Calculated properties

| Compound | Symmetry | experiment | Theory | Result |
|---|---|---|---|---|
| Aurivillius-phase SrBi₂Ta₂O₉ | Cmc2₁ | electronic permittivity 5.3 | HSE | electronic contribution to the dielectric constant 4.79; wavenumber of the lowest optical phonon at the Γ point 36 cm⁻¹; highest Γ-point phonon frequency including LO–TO splitting 930 cm⁻¹ |
| monoclinic Cs₂KCo(CN)₆ | P2₁/c | - | r²SCAN | electronic contribution to the dielectric constant 2.37; ionic contribution to the dielectric constant 2.79; refractive index (RI) 1.54; optical birefringence 0.012; below-gap reflectance 0.045; optical polarizability 25.7 Å³ per formula unit |
| Gd4Hf3O12 | P-1 | - | HSE | electronic contribution to the dielectric constant 4.00; refractive index (RI) 2.00; optical birefringence 0.030; below-gap reflectance 0.111; optical polarizability 30.5 Å³ per formula unit |
| monoclinic Ca₂CdTeO₆ | P2₁/c | - | HSE | electronic contribution to the dielectric constant 3.63; refractive index (RI) 1.90; optical birefringence 0.020; below-gap reflectance 0.097; optical polarizability 14.3 Å³ per formula unit |
| Ba3Fe2RhO9 | P-3m1 | - | r2SCAN+U and HSE06 | electronic contribution to the dielectric constant 7.59; ionic contribution to the dielectric constant 42.4; refractive index (RI) 2.75; optical birefringence 0.094; below-gap reflectance 0.218; optical polarizability 32.1 Å³ per formula unit |
| monoclinic Sr₂Mn₂SnO₈ | C2/m | - | HSE | electronic contribution to the dielectric constant 4.23; refractive index (RI) 2.06; optical birefringence 0.384; below-gap reflectance 0.120; optical polarizability 21.5 Å³ per formula unit |
| rhombohedral Na₃Sn₂ClF₆ | R3̄c | - | HSE | electronic contribution to the dielectric constant 2.78; refractive index (RI) 1.67; optical birefringence 0.172; below-gap reflectance 0.062; optical polarizability 18.0 Å³ per formula unit |
| tetragonal AgMg₂InS₄ | I4̄2m | - | r²SCAN | electronic contribution to the dielectric constant 4.82; ionic contribution to the dielectric constant 2.63; refractive index (RI) 2.20; optical birefringence 0.030; below-gap reflectance 0.140; optical polarizability 25.3 Å³ per formula unit |